Simulation summary

Q: What does LDA give for CrCoAs (P4/nmm)?
A: The cell volume V (Z = 2) is 72.10 Å³.

Q: What does SevenNet-l3i5 (machine-learned potential) give for NaLaPb2O6 (P4/mmm)?
A: The cell volume V (10 atoms) is 154.9 Å³.

Q: What does r2SCAN give for mercury telluride (HgTe) (P4_2/mnm)?
A: The cell volume V (Z = 4) is 300.4 Å³.

Task: estimate the TPSS result for Mg2Sn2GeO8 (C2/m).
Answer: cell volume V 330.9 Å³, number of formula units Z 2 and volume per atom 12.73 Å³

Q: What does HSE06 give for TiV2C (Cmcm)?
A: The cell volume V is 180.4 Å³ and the number of atoms in the cell is 16.

Q: What does LDA give for MgHgSe2 (R3m)?
A: The cell volume V (hexagonal axes) is 321.0 Å³ and the number of formula units Z is 3.

Task: estimate the MACE-MPA-0 (machine-learned potential) result for Y2Ti2Ga2B (C2/m).
Answer: cell volume V 280.5 Å³ and number of formula units Z 2

Task: estimate the r2SCAN result for YZrAu6 (Pmm2).
Answer: cell volume V (8 atoms) 152.1 Å³

Task: estimate the r²SCAN+rVV10 result for Ta2NO7 (P-1).
Answer: cell volume V 991.2 Å³ and number of formula units Z 8

Q: What does r²SCAN+rVV10 give for KFeO6Cl (P312)?
A: The cell volume V is 112.6 Å³, the number of formula units Z is 1 and the volume per atom is 12.51 Å³.

Task: estimate the HSE06 result for Si4GeSn3 (Cmm2).
Answer: cell volume V 407.1 Å³ and number of formula units Z 2

Task: estimate the r2SCAN result for IrSbTe (P2_1/c).
Answer: cell volume V 278.8 Å³, number of formula units Z 4 and volume per atom 23.23 Å³